HSE06+SOC predicts that conduction electrons in mercury(II) tellurite [#2] has a highest power factor normalised by the relaxation time at 300 K of 9.7 ×10¹⁰ W/(m K² s), a highest power factor normalised by the relaxation time at 600 K of 21 ×10¹⁰ W/(m K² s) and a highest power factor normalised by the relaxation time at 900 K of 27 ×10¹⁰ W/(m K² s).
r²SCAN+SOC predicts that holes in In2Te2S [C2/m] has a highest power factor normalised by the relaxation time at 300 K of 4.7 ×10¹⁰ W/(m K² s), a highest power factor normalised by the relaxation time at 600 K of 9.4 ×10¹⁰ W/(m K² s) and a highest power factor normalised by the relaxation time at 900 K of 14 ×10¹⁰ W/(m K² s).
HSE06+SOC predicts that electrons in Ba2TeSe5 [Cm] has a maximum power factor divided by relaxation time at 300 K with a Seebeck coefficient magnitude of at least 100 μV/K of 4.6 ×10¹⁰ W/(m K² s) and a maximum power factor divided by relaxation time at 600 K with a Seebeck coefficient magnitude of at least 100 μV/K of 54 ×10¹⁰ W/(m K² s).
HSE06+SOC gives conduction electrons in LaAgO3 [#57] a highest power factor normalised by the relaxation time at 300 K of 14 ×10¹⁰ W/(m K² s), a highest power factor normalised by the relaxation time at 600 K of 28 ×10¹⁰ W/(m K² s) and a highest power factor normalised by the relaxation time at 900 K of 37 ×10¹⁰ W/(m K² s).
r²SCAN+SOC predicts that electrons in ZnGaAlSe4 [I-4] has a maximum power factor divided by relaxation time at 300 K with a Seebeck coefficient magnitude of at least 100 μV/K of 1.8 ×10¹⁰ W/(m K² s), a maximum power factor divided by relaxation time at 600 K with a Seebeck coefficient magnitude of at least 100 μV/K of 11 ×10¹⁰ W/(m K² s) and a maximum power factor divided by relaxation time at 900 K with a Seebeck coefficient magnitude of at least 100 μV/K of 28 ×10¹⁰ W/(m K² s).
HSE06+SOC gives conduction electrons in MgSiAsP [#9] a maximum power factor divided by relaxation time at 300 K with a Seebeck coefficient magnitude of at least 100 μV/K of 2.4 ×10¹⁰ W/(m K² s), a maximum power factor divided by relaxation time at 600 K with a Seebeck coefficient magnitude of at least 100 μV/K of 8.5 ×10¹⁰ W/(m K² s) and a maximum power factor divided by relaxation time at 900 K with a Seebeck coefficient magnitude of at least 100 μV/K of 38 ×10¹⁰ W/(m K² s).
r²SCAN+SOC gives hole transport in AgAuS [#11] (remark: The undoped crystal's own electrons and holes change the coefficient by 10 μV/K or more up to 10¹⁸ per cm³ at 600 K and up to 10¹⁹ at 900 K, and the second set's often at heavier doping and lower temperature too. Those values, of which some even have their sign reversed, hang on the gap, and on giving electrons and holes the same relaxation time. r2SCAN usually makes a gap too narrow. HSE06 gives these bands a gap of 0.75 eV) a maximum power factor divided by relaxation time at 900 K with a Seebeck coefficient magnitude of at least 100 μV/K of 36 ×10¹⁰ W/(m K² s).
r²SCAN+SOC predicts that electrons in Ca5Ge2N6 [C2/c] has a maximum power factor divided by relaxation time at 600 K with a Seebeck coefficient magnitude of at least 100 μV/K of 6.4 ×10¹⁰ W/(m K² s) and a maximum power factor divided by relaxation time at 900 K with a Seebeck coefficient magnitude of at least 100 μV/K of 13 ×10¹⁰ W/(m K² s).
r²SCAN+SOC gives electrons in Mg4TeSe3 [R3m] a maximum power factor divided by relaxation time at 600 K with a Seebeck coefficient magnitude of at least 100 μV/K of 5.2 ×10¹⁰ W/(m K² s) and a maximum power factor divided by relaxation time at 900 K with a Seebeck coefficient magnitude of at least 100 μV/K of 12 ×10¹⁰ W/(m K² s).
HSE06+SOC gives conduction electrons in Sr2LaTaO6 [#14] a highest power factor normalised by the relaxation time at 300 K of 14 ×10¹⁰ W/(m K² s), a highest power factor normalised by the relaxation time at 600 K of 35 ×10¹⁰ W/(m K² s) and a highest power factor normalised by the relaxation time at 900 K of 53 ×10¹⁰ W/(m K² s).
r²SCAN+SOC gives conduction electrons in rock-salt indium nitride (remark: The undoped crystal's own electrons and holes change the coefficient by 10 μV/K or more up to 10¹⁸ per cm³ at 600 K and up to 10¹⁹ at 900 K, and the second set's often at heavier doping and lower temperature too. Those values hang on the gap, and on giving electrons and holes the same relaxation time. r2SCAN usually makes a gap too narrow. HSE06 gives these bands a gap of 0.96 eV) a maximum power factor divided by relaxation time at 900 K with a Seebeck coefficient magnitude of at least 100 μV/K of 5.7 ×10¹⁰ W/(m K² s).
r²SCAN+SOC gives conduction electrons in KNa3WO5 [#12] (remark: The electrons are so heavy that they may hop rather than move in bands, which the calculation assumes) a highest power factor normalised by the relaxation time at 300 K of 10 ×10¹⁰ W/(m K² s), a highest power factor normalised by the relaxation time at 600 K of 11 ×10¹⁰ W/(m K² s) and a highest power factor normalised by the relaxation time at 900 K of 11 ×10¹⁰ W/(m K² s).
HSE06+SOC predicts that hole transport in Li4Ca2MgSi2N6 [#12] has a highest power factor normalised by the relaxation time at 300 K of 19 ×10¹⁰ W/(m K² s), a highest power factor normalised by the relaxation time at 600 K of 34 ×10¹⁰ W/(m K² s) and a highest power factor normalised by the relaxation time at 900 K of 40 ×10¹⁰ W/(m K² s).
r²SCAN+SOC predicts that conduction electrons in beryllium selenide [#136] has a highest power factor normalised by the relaxation time at 300 K of 5.6 ×10¹⁰ W/(m K² s), a highest power factor normalised by the relaxation time at 600 K of 20 ×10¹⁰ W/(m K² s) and a highest power factor normalised by the relaxation time at 900 K of 44 ×10¹⁰ W/(m K² s).
HSE06+SOC predicts that holes in Sr6YAl(BO3)6 [R-3] (remark: The holes are so heavy that they may hop rather than move in bands, which the calculation assumes) has a highest power factor normalised by the relaxation time at 300 K of 4.7 ×10¹⁰ W/(m K² s), a highest power factor normalised by the relaxation time at 600 K of 5.1 ×10¹⁰ W/(m K² s) and a highest power factor normalised by the relaxation time at 900 K of 4.9 ×10¹⁰ W/(m K² s).
r²SCAN+SOC gives conduction electrons in potassium fluoroselenite [#11] a highest power factor normalised by the relaxation time at 300 K of 22 ×10¹⁰ W/(m K² s), a highest power factor normalised by the relaxation time at 600 K of 54 ×10¹⁰ W/(m K² s) and a highest power factor normalised by the relaxation time at 900 K of 73 ×10¹⁰ W/(m K² s).